Calculated properties

We ran r2SCAN+rVV10 on InNbO4 (P21212) and found that its energy relative to the P2/c order is 86.38 meV/atom.